Calculated properties

[r2SCAN+rVV10] PdV2 (Cmcm) (remark: doubtful: it includes the strain energy of another functional's geometry): ΔE relative to the Fmmm configuration = 32.31 meV atom⁻¹